elpasolite BiNaCs2F6, gap: HSE06
functional: the Bethe-Salpeter equation (on r2SCAN's bands, from HSE06's gap)
first bright exciton energy (based on the HSE06 gap): 4.60 eV

Sr4Fe3ReO12 (Im-3m)
functional: r2SCAN+U
E_f: -2.44 eV per atom